Task: estimate the r²SCAN+rVV10 result for KCuSb2TeSe3 (Cmcm).
Answer: density 5.43 g/cm³, cohesive energy 3.09 eV/atom and states at Fermi level 0.037 per eV per atom

Task: estimate the r²SCAN result for Cs2LiAlF6 (P-3m1).
Answer: formation energy -3.46 eV/atom

Q: What does r²SCAN give for PtAl5 (I4/mcm)?
A: The resistivity at 300 K of a square wire 8 nm wide in r2SCAN is 19.2 μΩ cm.

Task: estimate the r²SCAN result for NbGaAl2 (I4/mmm).
Answer: density 5.70 g/cm³, energy above competing phases -12 meV/atom, cohesive energy 4.58 eV/atom and states at Fermi level 0.09 per eV per atom